At the r2SCAN+rVV10 level, dialuminum trisulfide in Cc shows a volume of the conventional unit cell (20 atoms) of 428.4 Å³.
At the r2SCAN meta-GGA level, Be2GeSiN4 in Pmc21 shows a volume of the unit cell of 280.0 Å³ and a number of formula units Z of 4.
At the r2SCAN meta-GGA level, Ca4Nb25O40 in P2/m shows a cell volume V of 883.2 Å³ and a number of atoms in the cell of 69.
According to DFT (PBEsol), WAlS4 in Cmmm has a volume of the conventional unit cell of 223.1 Å³ and a number of formula units Z of 2.